Calculated properties

compound	space group	functional	superconducting temperature by anisotropic Eliashberg theory in r2SCAN [K]
InSb2Te4	R-3m	anisotropic Eliashberg theory in r²SCAN	6.3